| Crystal | Symmetry | Method | Result |
|---|---|---|---|
| cubic Rb2NaInF6 | Fm-3m, cubic | r2SCAN | unit cell volume 647.1 Å³; number of atoms in the cell 40; volume per atom 16.18 Å³ |
| alpha-cristobalite germania | - | PBEsol | unit cell volume (12 atoms) 178.5 Å³ |
| hexagonal SrFe6Sb | P-6m2, hexagonal | r2SCAN | unit cell volume 390.7 Å³; number of atoms in the cell 24 |
| monoclinic AgNbO3 (silver niobate) | C2/m, monoclinic | WC | unit cell volume (Z = 4) 310.6 Å³ |
| monoclinic WMoSSe3 | Cm, monoclinic | PET-OMat-S+D3(BJ) (machine-learned potential) | unit cell volume 230.8 Å³; number of formula units Z 2 |
| trigonal LaYLu2O6 | P-3m1, trigonal | MACE-MPA-0 (machine-learned potential) | unit cell volume (10 atoms) 154.8 Å³ |
| rhombohedral ordered Mg0.5Hg0.5S | R3m, rhombohedral | PET-OMat-S (machine-learned potential) | unit cell volume (hexagonal axes, 12 atoms) 299.4 Å³ |
| CsCl-type FeCo | - | EAM (force field) | unit cell volume (2 atoms) 22.74 Å³; volume per atom 11.37 Å³ |
| tetragonal Ba2OsN2 | I4/mmm, tetragonal | HSE06 | unit cell volume (10 atoms) 228.0 Å³ |
| hexagonal AlBNP | P-6m2, hexagonal | PBE+D3(BJ) | unit cell volume (4 atoms) 56.01 Å³ |
| hexagonal InTaS2 | P-6m2, hexagonal | r2SCAN | unit cell volume (Z = 1) 83.68 Å³; volume per atom 20.92 Å³ |
| monoclinic NaNpO4 | C2/m, monoclinic | r2SCAN+U | unit cell volume 172.8 Å³; number of formula units Z 2 |